First-principles data

With r²SCAN, we obtain for La2 O4 Zn1 (space group No. 12) (remark: has imaginary modes) an ion-clamped dielectric constant of 3.92, a refraction index of 1.98, a Δn of 0.053, an optical reflectivity at photon energies below E$_{g}$ of 0.108, an electronic polarizability α$_{e}$ of 13.9 Å³ per formula unit and a highest polar longitudinal optical phonon frequency of 718 cm^-1.
With r2SCAN+rVV10, we obtain for TlAgBiCl6 (space group C2) a distance to the convex hull of 64 meV/atom, an atomisation energy per atom of 2.76 eV/atom, a mass density of 4.51 g/cc and an energy of formation including the spin-orbit interaction of -0.922 eV/atom.
With r²SCAN, we obtain for CaLa2B10O19 (space group C2) (remark: signs depend on the cell's orientation) an ionic part of the EO coefficient r$_{12}$ of -0.95 pm/V, an ionic part of the EO coefficient r$_{61}$ of -0.41 pm/V, an ionic part of the EO coefficient r$_{43}$ of 0.33 pm/V, an ionic part of the EO coefficient r$_{22}$ of -0.83 pm/V, an ionic part of the EO coefficient r$_{52}$ of 0.35 pm/V and an ionic part of the EO coefficient r$_{32}$ of 0.05 pm/V.
With r2SCAN+rVV10, we obtain for C$_{20}$H$_{18}$Cr (space group No. 14) a shortest C–H bond length of 1.08 angstrom, a nearest-neighbour C–C distance of 1.39 angstrom and a shortest Cr–C bond length of 2.22 angstrom.
With r²SCAN, we obtain for Ag1 Ca1 O8 S2 (space group No. 2) a principal EFG component V$_{zz}$ at the S site of -2.27 ×10²¹ V/m², an asymmetry parameter of the electric field gradient at S of 0.65, a magnitude of the S quadrupole coupling constant of 3.80 MHz and a highest zero-field quadrupole resonance frequency of the S nuclei of 2.03 MHz.
Calculations on Sb on Sn's site in Cu2CdSnSe2S2 (space group Fmm2) with r2SCAN with HSE06 band edges yield a full width at half maximum of the emission band at room temperature for hole capture at charge 0 of 0.20 eV.
With r²SCAN, we obtain for Co1 Ir1 Nb1 (space group No. 194) a mean ε2 over 800–2500 nm (interband only, no Drude term) of 33.
Calculations on Ba4MnFeHfTaO11F (space group P42/mmc) with r²SCAN yield a theoretical smallest valence-to-conduction band separation at the same k-point of 0.62 eV.